First-principles data

| compound | symmetry | case | functional | result |
|---|---|---|---|---|
| monoclinic MgV$_{2}$O$_{6}$ | C2/c, #15 | at 600 K | DFT-r2SCAN | κ$_{lat}$ 2.0 W/(m K); lattice thermal conductivity without isotope scattering 2.0 W/(m K); polycrystalline lattice thermal conductivity (100 nm grain size) 1.9 W/(m K); phonon thermal diffusivity D$_{ph}$ 0.72 mm²/s; volumetric specific heat at constant volume 2.75 MJ/(m³ K); heat-capacity-weighted anharmonic phonon linewidth as a percentage of frequency 6.7 |
| trigonal BaNi(PO$_{4}$)$_{2}$ | P$\bar{3}$, #147 | at 600 K | r2SCAN+U | κ$_{ph}$ ∥ a 3.2 W/(m K); lattice thermal conductivity along the b axis 3.2 W/(m K); lattice thermal conductivity along [001] 1.4 W/(m K) |
| tetragonal SmMnSbO | P4/nmm, #129 | at 600 K | DFT-r2SCAN | κ$_{lat}$ 2.8 W/(m K); lattice thermal conductivity without isotope scattering 2.8 W/(m K); polycrystalline lattice thermal conductivity (100 nm grain size) 2.2 W/(m K); phonon thermal diffusivity D$_{ph}$ 1.4 mm²/s; volumetric specific heat at constant volume 1.99 MJ/(m³ K); heat-capacity-weighted anharmonic phonon linewidth as a percentage of frequency 2.9 |
| monoclinic NbO$_{2}$ | C2/m, #12 | at 600 K | DFT-r2SCAN | κ$_{lat}$ 5.2 W/(m K); lattice thermal conductivity without isotope scattering 5.2 W/(m K); polycrystalline lattice thermal conductivity (100 nm grain size) 3.8 W/(m K); phonon thermal diffusivity D$_{ph}$ 1.8 mm²/s; volumetric specific heat at constant volume 2.83 MJ/(m³ K); heat-capacity-weighted anharmonic phonon linewidth as a percentage of frequency 2.9 |
| CuHo2B4O10 | P21/c, monoclinic | at 600 K | DFT-r2SCAN | κ$_{lat}$ 4.3 W/(m K); lattice thermal conductivity without isotope scattering 4.3 W/(m K); polycrystalline lattice thermal conductivity (100 nm grain size) 3.4 W/(m K); phonon thermal diffusivity D$_{ph}$ 1.1 mm²/s; volumetric specific heat at constant volume 3.89 MJ/(m³ K); heat-capacity-weighted anharmonic phonon linewidth as a percentage of frequency 2.6 |
| orthorhombic CrCl$_{2}$ | Pnnm, #58 | at 300 K | r2SCAN+U | κ$_{lat}$ 2.3 W/(m K); lattice thermal conductivity without isotope scattering 2.3 W/(m K); polycrystalline lattice thermal conductivity (100 nm grain size) 1.9 W/(m K); phonon thermal diffusivity D$_{ph}$ 1.4 mm²/s; volumetric specific heat at constant volume 1.64 MJ/(m³ K); heat-capacity-weighted anharmonic phonon linewidth as a percentage of frequency 4.1 |
| rhombohedral Sr$_{3}$InCrO$_{6}$ | R$\bar{3}$c, #167 | at 600 K | r2SCAN+U | κ$_{ph}$ ∥ a 2.4 W/(m K); lattice thermal conductivity along the b axis 2.4 W/(m K); lattice thermal conductivity along [001] 4.0 W/(m K) |
| tetragonal MgZn$_{2}$WN$_{4}$ | I$\bar{4}$2m, #121 | at 600 K | DFT-r2SCAN | κ$_{ph}$ ∥ a 16 W/(m K); lattice thermal conductivity along the b axis 16 W/(m K); lattice thermal conductivity along [001] 18 W/(m K) |
| podlesnoite (BaCa$_{2}$(CO$_{3}$)$_{2}$F$_{2}$) | - | at 600 K | DFT-r2SCAN | κ$_{lat}$ 1.3 W/(m K); lattice thermal conductivity without isotope scattering 1.3 W/(m K); polycrystalline lattice thermal conductivity (100 nm grain size) 1.2 W/(m K); phonon thermal diffusivity D$_{ph}$ 0.47 mm²/s; volumetric specific heat at constant volume 2.71 MJ/(m³ K); heat-capacity-weighted anharmonic phonon linewidth as a percentage of frequency 7.4 |
| tetragonal Ba$_{3}$SrF$_{8}$ | I4/mmm, #139 | at 300 K | DFT-r2SCAN | κ$_{lat}$ 4.9 W/(m K); lattice thermal conductivity without isotope scattering 5.0 W/(m K); polycrystalline lattice thermal conductivity (100 nm grain size) 3.1 W/(m K); phonon thermal diffusivity D$_{ph}$ 2.4 mm²/s; volumetric specific heat at constant volume 2.03 MJ/(m³ K); heat-capacity-weighted anharmonic phonon linewidth as a percentage of frequency 2.8 |
| tetragonal Rb$_{2}$UO$_{4}$ | I4/mmm, #139 | at 300 K | DFT-r2SCAN | κ$_{lat}$ 3.4 W/(m K); lattice thermal conductivity without isotope scattering 3.5 W/(m K); polycrystalline lattice thermal conductivity (100 nm grain size) 2.9 W/(m K); phonon thermal diffusivity D$_{ph}$ 1.8 mm²/s; volumetric specific heat at constant volume 1.89 MJ/(m³ K); heat-capacity-weighted anharmonic phonon linewidth as a percentage of frequency 3.2 |
| trigonal Li$_{2}$GeF$_{6}$ | P321, #150 | at 300 K | DFT-r2SCAN | κ$_{ph}$ ∥ a 2.3 W/(m K); lattice thermal conductivity along the b axis 2.3 W/(m K); lattice thermal conductivity along [001] 2.2 W/(m K) |
| rhombohedral MnSeS | R3m, #160 | at 300 K | r2SCAN+rVV10 | κ$_{lat}$ 26 W/(m K); lattice thermal conductivity without isotope scattering 27 W/(m K); polycrystalline lattice thermal conductivity (100 nm grain size) 14 W/(m K); phonon thermal diffusivity D$_{ph}$ 14 mm²/s; volumetric specific heat at constant volume 1.89 MJ/(m³ K); heat-capacity-weighted anharmonic phonon linewidth as a percentage of frequency 0.41 |
| arsenopyrite-type RhSb$_{2}$ | - | at 300 K | DFT-r2SCAN | κ$_{ph}$ ∥ a 16 W/(m K); lattice thermal conductivity along the b axis 18 W/(m K); lattice thermal conductivity along [001] 17 W/(m K) |
| rhombohedral Sr$_{3}$V(BO$_{3}$)$_{3}$ | R$\bar{3}$, #148 | at 300 K | r2SCAN+U | κ$_{lat}$ 2.3 W/(m K); lattice thermal conductivity without isotope scattering 2.3 W/(m K); polycrystalline lattice thermal conductivity (100 nm grain size) 1.9 W/(m K); phonon thermal diffusivity D$_{ph}$ 0.95 mm²/s; volumetric specific heat at constant volume 2.38 MJ/(m³ K); heat-capacity-weighted anharmonic phonon linewidth as a percentage of frequency 2.6 |
| tetragonal AgMg$_{2}$InSe$_{4}$ | I$\bar{4}$2m, #121 | at 300 K | r2SCAN+rVV10 | κ$_{lat}$ 2.0 W/(m K); lattice thermal conductivity without isotope scattering 2.0 W/(m K); polycrystalline lattice thermal conductivity (100 nm grain size) 1.3 W/(m K); phonon thermal diffusivity D$_{ph}$ 1.4 mm²/s; volumetric specific heat at constant volume 1.45 MJ/(m³ K); heat-capacity-weighted anharmonic phonon linewidth as a percentage of frequency 2.0 |